Calculated properties

| compound | space group | case | functional | remark | result |
|---|---|---|---|---|---|
| Dy5Au2Bi | I4/mcm | - | r2SCAN | - | shear modulus 26.5 GPa; Young's modulus 70.2 GPa; Poisson ratio 0.33; density 11 g/cm³; hydrostatic bulk modulus 67.2 GPa; universal anisotropy index 0.68 |
| BaPdTeO6 | P312, No. 149 | - | r2SCAN | signs depend on the cell's orientation | second-harmonic coefficient (d22) 10.9 pm/V |
| LiTa3O8 | C2/c, No. 15 | Ce-on-Li substitution | r2SCAN with HSE06 band edges | further charges may be stable | emission width at 300 K (hole capture at charge +2) 0.62 eV |
| Ru3Al2Si3 | P-1, No. 2 | CB electrons | HSE06 with spin–orbit coupling | - | highest power factor over relaxation time (with a coefficient of at least 100 microvolt per K, 300 K) 13 ×10¹⁰ W/(m K² s) |
| TlGaTe2 | I4/mcm | - | PBEsol, quasi-harmonic to first order | - | mean linear thermal expansion at 300 K by PBEsol 27.9 10⁻⁶/K; mean Grüneisen parameter at 300 K by PBEsol 1.68; thermal pressure coefficient at 300 K by PBEsol 2.30 MPa/K |
| cubic GaAs (111)B/cubic CdS (111)A stack, coincidence cell 3 | - | - | r2SCAN+rVV10 with dielectric-dependent hybrid r2SCAN band edges | not checked against measurements | valence offset (film less substrate) 1.91 eV; conduction offset (film less substrate) 0.65 eV |
| K2CaTiO4 | Pmn21, No. 31 | - | r2SCAN | - | hole mass (along b) 7.0 m_e; hole mass (along c) 28 m_e; hole mass (along a) 33 m_e |
| Li2SnS3 | C2/c, No. 15 | - | r2SCAN with spin–orbit coupling | - | undoped conductivity over relaxation time (900 K) 0.00019 ×10¹⁸ per Ω m s |
| Y2Ni5B4 | C2/m, No. 12 | - | r2SCAN | - | elastic constant (C44) 74.3 GPa; elastic constant (C55) 53.4 GPa; elastic constant (C66) 123 GPa; elastic constant (C15) 21.5 GPa; elastic constant (C25) -10.5 GPa; elastic constant (C35) -0.8 GPa |
| In3AlN3Sb | Pmm2, No. 25 | - | r2SCAN | - | volume 18.0 Å³ per atom |
| barium nonahydridorhenate | P63/mmc, No. 194 | - | r2SCAN | - | electron density of states mass 1.6 m_e; effective density of conduction states at 300 K 5e+19 per cm³; distance to the next conduction band 0.86 eV; hole mass 1.2 m_e; hole density of states mass 1.9 m_e; effective density of valence states at 300 K 6.7e+19 per cm³ |
| Ni6GaAl5 | Cmmm, No. 65 | - | r2SCAN | - | electrons per atom (filled shells, Ni 3d) 9.0; band centre from the Fermi level (filled shells, Ni 3d) -2.37 eV; electrons per atom (filled shells, Ga 4s) 1.1; band centre from the Fermi level (filled shells, Ga 4s) -8.01 eV; electrons per atom (filled shells, Ga 4p) 2.5; band centre from the Fermi level (filled shells, Ga 4p) -4.65 eV |
| Tl4SnS4 | C2/m, No. 12 | - | r2SCAN+rVV10 | - | shear modulus 14 GPa; Young's modulus 37 GPa |
| La3SnN | Pm-3m, No. 221 | - | r2SCAN | - | ratio of the second-greatest to the greatest of the three principal plasma energies 1; share of sunlight that a flat surface absorbs 51 %; transmittance of daylight through a film 10 nm thick 32 %; plasmonic quality −ε1/ε2 at 633 nm 0.00; reflectance at 633 nm 43 %; contrast of the reflectance between polarisations at 633 nm 0 points |
| magnesium tin nitride | I-42d, No. 122 | antisite Sn on the Mg sublattice | r2SCAN with HSE06 band edges | further charges may be stable | transition level above valence band (+2/+1) 2.07 eV; transition level below conduction band (+2/+1) 0.11 eV; transition level above valence band (+1/0) 2.15 eV; transition level below conduction band (+1/0) 0.03 eV |
| ordered Zr0.5Ti0.5Se2 | C2/m, No. 12 | neutral antisite Ti on the Zr sublattice, simulation box of 36 atoms | r2SCAN+D3(BJ) | - | mean outward shift of the defect site's first shell of neighbours -0.099 Å; largest shift of a host atom 0.104 Å |
| ordered Mg0.25Cd0.75Te0.75Se0.25 | Pm, No. 6 | - | MS1 | - | electron effective mass 0.11 electron masses |
| InGe2Te3 | Immm | neutral Te vacancy, Te-rich | r2SCAN+rVV10 | - | formation energy 1.37 eV |
| TaNb2Ir | P42/mmc, No. 131 | neutral interstitial N, 32-atom supercell, referenced to the pure elements | r2SCAN+D3(BJ) | doubtful: this method may have relaxed the cell to another structure than the given one | formation energy 0.23 eV |
| ordered Mg0.5Zn0.5S | Pmc21, No. 26 | S-site vacancy, Wyckoff position 2a at (0, 0.17, 0.39), chemical potentials most favourable to the defect | r2SCAN with HSE06 band edges | - | formation energy with Fermi level at valence band top (charge +2) -1.88 eV; formation energy with Fermi level at valence band top (charge +1) 0.54 eV; formation energy with Fermi level at valence band top (charge 0) 2.53 eV; formation energy with Fermi level at valence band top (charge -1) 5.92 eV; formation energy with Fermi level at valence band top (charge -2) 9.67 eV |
| AgReBr6 | R-3, No. 148 | - | r2SCAN+rVV10 | - | sizes of spin moments (with spin-orbit coupling, Re) 1.37 μB; net spin moment (with spin-orbit coupling) 1.94 μB per formula unit |
| LiNbPtHg | F-43m | - | WC | - | hole mass (harmonic mean over directions) 0.280 m_e |
| Cs4SrHg3F12 | Im-3m, No. 229 | - | r2SCAN | - | energy above hull 12 meV/atom; cohesive energy 3.39 eV/atom; density 6.07 g/cm³; formation energy with spin-orbit coupling -2.560 eV/atom |
| Hf2TiIr3 | Immm | - | r2SCAN | - | elastic constant (C11) 334 GPa; elastic constant (C12) 174 GPa; elastic constant (C13) 124 GPa; elastic constant (C22) 366 GPa; elastic constant (C23) 178 GPa; elastic constant (C33) 362 GPa |
| Cs4V2S7 | C2/m | - | r2SCAN+rVV10 | - | energy above hull 41 meV/atom; cohesive energy 3.97 eV/atom; density 3.33 g/cm³ |
| WCl4 | C2/m | - | rev-vdW-DF2 | - | volume 23.1 Å³ per atom |
| ZrO2 (100) (polar orthorhombic hafnia type)/Mo (110) interface | - | - | r2SCAN+rVV10 with HSE06 band edges | - | electron barrier 1.22 eV |
| Fe2OBr2 | Fddd, No. 70 | - | HSE06 | - | computed band gap 3.19 eV |
| AgRh2F11 | I4/mcm | - | r2SCAN | - | field gradient Vzz (Ag) 3.95 ×10²¹ V/m²; field gradient's asymmetry (Ag) 0.00; field gradient Vzz (Rh) -4.08 ×10²¹ V/m²; field gradient's asymmetry (Rh) 0.28 |
| 2H-TaS2 | P63/mmc | +1.5% uniaxial strain along [1-100] | rVV10 | - | lowest optical phonon at the zone centre (negative if imaginary) 24.70 cm⁻¹ |
| lanthanum digermanide | Cmmm, No. 65 | - | r2SCAN | - | wavelength (dip in reflectance) 610 nm; reflectance (dip in reflectance) 47 % |
| Sc2VAlN | P4/mmm, No. 123 | - | HSE06 | - | magnetic moment 0.44 μB per atom |